Computed values

## trigonal CaMg2P2O8 (space group P-3, trigonal)
HSE06 results
unit cell volume: 175.2 Å³
number of atoms in the cell: 13
volume per atom: 13.48 Å³

## rhombohedral lithium silver plutonium sulfide Li4AgPu3S8 (space group R-3m, rhombohedral)
r²SCAN results
unit cell volume (hexagonal axes): 978.2 Å³
number of formula units Z: 3
volume per atom: 20.38 Å³

## hexagonal niobium telluride NbTe (space group P-6m2, hexagonal)
vdW-DF-cx results
unit cell volume: 42.62 Å³
number of atoms in the cell: 2
volume per atom: 21.31 Å³

## Ag3AlP2 (space group P63/mmc)
r2SCAN+rVV10 results
unit cell volume: 216.0 Å³
number of formula units Z: 2

## cubic Na6TeSeH2 (space group Fm-3m, cubic)
PBEsol+D3(BJ) results
unit cell volume (40 atoms): 731.8 Å³
volume per atom: 18.29 Å³

## tavorite LiCo(SO4)F
r²SCAN results
unit cell volume (Z = 2): 176.2 Å³

## Ca3Cu7MgZn (space group R3m)
MACE-MPA-0 (machine-learned potential) results
unit cell volume (hexagonal axes): 629.9 Å³
number of formula units Z: 3

## monoclinic intermetallic Ta2Fe2MoNi (space group C2/m, monoclinic)
GGA-PBEsol results
unit cell volume (Z = 2): 161.2 Å³

## V4C3N (space group Pm-3m)
PET-OMat-S (machine-learned potential) results
unit cell volume (8 atoms): 71.61 Å³
volume per atom: 8.951 Å³

## rhombohedral intermetallic Ca4Pt3 (space group R-3m, rhombohedral)
GGA-PBEsol results
unit cell volume (hexagonal axes, Z = 3): 484.7 Å³

## trigonal B4P3Sb (space group P3m1, trigonal)
GGA-PBEsol results
unit cell volume: 104.2 Å³
number of atoms in the cell: 8

## cubic silver gold tin antimonide Ag3AuSn4Sb4 (space group P-43m, cubic)
r²SCAN results
unit cell volume (12 atoms): 316.5 Å³
volume per atom: 26.38 Å³